{"formula": "Ca2AuAg", "sg": "P4/mmm", "xc": "MACE-MPA-0 (machine-learned potential)", "lowest optical phonon at the zone centre (negative if imaginary) [cm⁻¹]": 31.28}
{"formula": "MgZn2S2Se", "sg": "P3m1", "xc": "PBEsol", "volume [Å³ per atom]": 21.3}
{"formula": "Rh4CuGa5", "sg": "P4/mmm", "xc": "r2SCAN", "nearest neighbours (Cu–Ga) [Å]": 2.57, "nearest neighbours (Rh–Ga) [Å]": 2.60}
{"formula": "Al2GeO4F2", "sg": "Pnma", "case": "chlorine atom occupying an oxygen lattice site, 4c position, (x, y, z) = (0.03, 0.25, 0.28)", "xc": "r2SCAN with HSE06 band edges", "transition level above valence band (+1/0) [eV]": 4.63, "transition level below conduction band (+1/0) [eV]": 1.83, "transition level above valence band (0/-1) [eV]": 5.13, "transition level below conduction band (0/-1) [eV]": 1.34}